{"compound": "NbWSe5", "space_group": "P21/m, no. 11", "method": "r²SCAN+rVV10", "E_hull [meV per atom]": 62, "cohesive energy per atom [eV per atom]": 4.76, "DOS at E_F [per eV per atom]": 0.17, "γ_band [mJ/(mol K²)]": 2.80, "ρ [g/cm3]": 7.24, "formation energy per atom including spin-orbit coupling [eV per atom]": -0.651}
{"compound": "Zr8Co2IrCu", "space_group": "C222, no. 21", "method": "r2SCAN meta-GGA", "E_hull [meV per atom]": 48, "cohesive energy per atom [eV per atom]": 5.78, "DOS at E_F [per eV per atom]": 1.01, "γ_band [mJ/(mol K²)]": 28.7, "ρ [g/cm3]": 7.97, "formation energy per atom including spin-orbit coupling [eV per atom]": -0.283}
{"compound": "SrMgAgSi2", "space_group": "I-4m2, no. 119", "method": "r2SCAN meta-GGA", "E_hull [meV per atom]": 10, "cohesive energy per atom [eV per atom]": 3.52, "DOS at E_F [per eV per atom]": 0.21, "γ_band [mJ/(mol K²)]": 2.45, "ρ [g/cm3]": 4.35}
{"compound": "La3PtBi", "space_group": "Cmcm, no. 63", "method": "r²SCAN+rVV10", "E_hull [meV per atom]": 59, "cohesive energy per atom [eV per atom]": 5.28, "DOS at E_F [per eV per atom]": 0.89, "γ_band [mJ/(mol K²)]": 10.45, "ρ [g/cm3]": 8.66, "formation energy per atom including spin-orbit coupling [eV per atom]": -0.987}
{"compound": "ScZr2Co2", "space_group": "P4/mbm, no. 127", "method": "r2SCAN meta-GGA", "E_hull [meV per atom]": 128, "cohesive energy per atom [eV per atom]": 5.12, "DOS at E_F [per eV per atom]": 0.92, "γ_band [mJ/(mol K²)]": 10.90, "ρ [g/cm3]": 6.46}
{"compound": "CaRh2Zn3", "space_group": "P6/mmm, no. 191", "method": "r2SCAN meta-GGA", "E_hull [meV per atom]": 0.0, "cohesive energy per atom [eV per atom]": 3.43, "DOS at E_F [per eV per atom]": 0.29, "γ_band [mJ/(mol K²)]": 4.02, "ρ [g/cm3]": 7.24}
{"compound": "FePt2Cu", "space_group": "Pmmm, no. 47", "method": "r2SCAN meta-GGA", "E_hull [meV per atom]": 16, "cohesive energy per atom [eV per atom]": 5.29, "DOS at E_F [per eV per atom]": 0.46, "γ_band [mJ/(mol K²)]": 4.36, "ρ [g/cm3]": 15.45, "formation energy per atom including spin-orbit coupling [eV per atom]": -0.293, "experimental value": "FePt2Cu (tulameenite, P4/mmm): density = 14.9 g/cm³"}
{"compound": "Sc4NiPt2Ag", "space_group": "R-3m, no. 166", "method": "r2SCAN meta-GGA", "E_hull [meV per atom]": 8, "cohesive energy per atom [eV per atom]": 5.24, "DOS at E_F [per eV per atom]": 0.59, "γ_band [mJ/(mol K²)]": 11.20, "ρ [g/cm3]": 8.65, "formation energy per atom including spin-orbit coupling [eV per atom]": -0.855}
{"compound": "TaMnGa", "space_group": "Imma, no. 74", "method": "r2SCAN meta-GGA", "E_hull [meV per atom]": 17, "cohesive energy per atom [eV per atom]": 4.94, "DOS at E_F [per eV per atom]": 0.31, "γ_band [mJ/(mol K²)]": 2.16, "ρ [g/cm3]": 11.38, "formation energy per atom including spin-orbit coupling [eV per atom]": -0.264}
{"compound": "Sr2Au6Al3", "space_group": "R-3c, no. 167", "method": "r2SCAN meta-GGA", "E_hull [meV per atom]": 0.0, "cohesive energy per atom [eV per atom]": 3.88, "DOS at E_F [per eV per atom]": 0.38, "γ_band [mJ/(mol K²)]": 10.0, "ρ [g/cm3]": 10.55, "formation energy per atom including spin-orbit coupling [eV per atom]": -0.718}
{"compound": "CoPd2Sn4", "space_group": "R-3m, no. 166", "method": "r2SCAN meta-GGA", "E_hull [meV per atom]": 85, "cohesive energy per atom [eV per atom]": 3.91, "DOS at E_F [per eV per atom]": 0.42, "γ_band [mJ/(mol K²)]": 7.00, "ρ [g/cm3]": 8.73, "formation energy per atom including spin-orbit coupling [eV per atom]": -0.200}
{"compound": "KCdZnF6", "space_group": "P312, no. 149", "method": "r2SCAN meta-GGA", "E_hull [meV per atom]": 78, "cohesive energy per atom [eV per atom]": 3.30, "DOS at E_F [per eV per atom]": 0.66, "γ_band [mJ/(mol K²)]": 13.95, "ρ [g/cm3]": 3.68}
{"compound": "Mn2Pt5Si", "space_group": "Pbam, no. 55", "method": "r2SCAN meta-GGA", "E_hull [meV per atom]": 40, "cohesive energy per atom [eV per atom]": 5.61, "DOS at E_F [per eV per atom]": 0.18, "γ_band [mJ/(mol K²)]": 3.36, "ρ [g/cm3]": 15.79, "formation energy per atom including spin-orbit coupling [eV per atom]": -0.638}
{"compound": "Pd4Al3Si", "space_group": "R3, no. 146", "method": "r2SCAN meta-GGA", "E_hull [meV per atom]": 3, "cohesive energy per atom [eV per atom]": 4.80, "DOS at E_F [per eV per atom]": 0.20, "γ_band [mJ/(mol K²)]": 3.68, "ρ [g/cm3]": 7.81}
{"compound": "Fr2Pd2AuAs2", "space_group": "C2/m, no. 12", "method": "r²SCAN+rVV10", "E_hull [meV per atom]": 42, "DOS at E_F [per eV per atom]": 0.29, "γ_band [mJ/(mol K²)]": 4.83, "ρ [g/cm3]": 7.55, "formation energy per atom including spin-orbit coupling [eV per atom]": -0.467}
{"compound": "NbRu2Pt", "space_group": "P4/mmm, no. 123", "method": "r2SCAN meta-GGA", "E_hull [meV per atom]": 0.0, "cohesive energy per atom [eV per atom]": 6.62, "DOS at E_F [per eV per atom]": 0.69, "γ_band [mJ/(mol K²)]": 6.56, "ρ [g/cm3]": 13.78, "formation energy per atom including spin-orbit coupling [eV per atom]": -0.442}